Calculated properties

## ZrIrPtNi (Pmmm)
PBEsol results
Poisson's ratio (Hill average): 0.291
longitudinal speed of sound in a polycrystal: 5.139 km/s
transverse speed of sound in a polycrystal: 2.788 km/s
elastic Debye temperature: 378.2 K

## interface between a-Si0.8Ta0.2O2.1 and InGaAs2
r2SCAN with hybrid band edges results
remark: a learned potential made the glass; this method failed its lab check
electron barrier: 3.354 eV
hole barrier: 4.369 eV

## LiBaSrCuO4 (Pmmm)
optB88-vdW results
energy of mixing from LiSr2CuO4 and LiBa2CuO4 in the P4/mmm structure: 13.07 meV/atom

## Na3CrO4 (P2_1)
r2SCAN+U results
Curie temperature: 4.4 K
mean field temperature: 6.3 K
Curie Weiss temperature: 6.3 K
magnon bandwidth: 7.0 meV
spin wave stiffness: 12 meV Å²
exchange stiffness: 0.04 pJ/m

## 4H-SiC, vacancy-H pair (V_Si–H_i)
r2SCAN results
remark: v_Si–H_i can rearrange into a lower defect
transition level above valence band (0/-1): 1.04 eV
transition level above valence band (-1/-2): 1.90 eV
transition level above valence band (-2/-3): 2.26 eV

## C11H10Cl2N4OZn (Fdd2)
r2SCAN+rVV10 results
distance to the next valence band: 0.00 eV

## TiS2 (R-3m)
HSE06 results
computed layer band gap: 0.78 eV

## Cu2ZnSiSe2S2 (C2), N on Se's site, in the growth that favours it most
r2SCAN with HSE06 band edges results
remark: further charges may be stable
formation energy with Fermi level at valence band top (charge 0): 2.99 eV
formation energy with Fermi level at valence band top (charge -1): 3.45 eV

## SmFeCo3B (P6/mmm)
r2SCAN results
remark: 4f moments left out
magnetic moment: 0.00 μB per atom

## Ca2Mg3Ga2 (C2/m)
r2SCAN results
mean Bader charge (Ca): 1.32 e
mean Bader charge (Mg): 0.76 e
mean Bader charge (Ga): -2.46 e

## Na3MgHP2O8 (P-1)
r2SCAN results
remark: has imaginary modes; without LO-TO splitting
highest zone-center phonon: 1567 cm⁻¹

## Sc5Rh2 (Ibam)
r2SCAN results
resistivity times mean free path along worst axis: 29.7 ×10⁻¹⁶ Ω m²
spin polarisation of current: 13 %

## Mg2Si2As3P (C2), Mg-site vacancy (V_Mg)
HSE06 results
remark: further charges may be stable
transition level above valence band (-1/-2): 0.83 eV
transition level below conduction band (-1/-2): 1.01 eV

## Sr2AgSn6 (Amm2)
r2SCAN results
remark: metallic, and in good metals electrons carry most of the heat
bulk over shear modulus: 1.69
longitudinal sound speed: 3.50 km/s
transverse sound speed: 2.01 km/s
mean sound speed: 2.24 km/s
Debye temperature: 216 K
minimum lattice thermal conductivity: 0.44 W/(m K)

## Ag(HF2)F3 (P-1)
r2SCAN+rVV10 results
energy above hull: 43 meV/atom
cohesive energy: 2.54 eV/atom
density: 4.06 g/cm³

## CdMg5Te6 (P3m1)
LDA (VWN) results
computed band gap: 1.50 eV